Rh2IrGa4 [Cmmm, no. 65] by DFT (r2SCAN) => intensity reflection coefficient at 450 nm 47 %, intensity reflection coefficient at 550 nm 53 %, intensity reflection coefficient at 633 nm 48 %, intensity reflection coefficient at 650 nm 47 %
Ca2La3 [R-3m] by DFT (r2SCAN) => intensity reflection coefficient at 450 nm 65 %, intensity reflection coefficient at 550 nm 65 %, intensity reflection coefficient at 633 nm 67 %, intensity reflection coefficient at 650 nm 67 %
Pt2CuGe4 [R-3m, no. 166] by DFT (r2SCAN) => intensity reflection coefficient at 450 nm 61 %, intensity reflection coefficient at 550 nm 58 %, intensity reflection coefficient at 633 nm 66 %, intensity reflection coefficient at 650 nm 68 %
ordered Hf0.5Zr0.5Nb2 [F-43m, no. 216] by DFT (r2SCAN) => intensity reflection coefficient at 450 nm 67 %, intensity reflection coefficient at 550 nm 63 %, intensity reflection coefficient at 633 nm 60 %, intensity reflection coefficient at 650 nm 59 %